Simulation summary

Compound  Space group  Theory  ΔHf [eV atom⁻¹]
Ta₄MoFe₃  Pmmm  DFT-r2SCAN  -0.06